First-principles data

When tetragonal ZnBe$_3$Te$_4$ (I$\bar{4}$2m) (partner: Ag(111)) is calculated with r²SCAN+rVV10, the adhesion energy per unit area on Ag(111) calculated with r2SCAN+rVV10 is 0.77 J/m² and the adhesion-to-cohesion ratio for contact with silver (111) at the r²SCAN-rVV10 level is 0.33.
When Mg2PN3 (Cmc21) is calculated with r²SCAN+rVV10, the adhesion energy per unit area on Ag(111) calculated with r2SCAN+rVV10 is 1.15 J/m².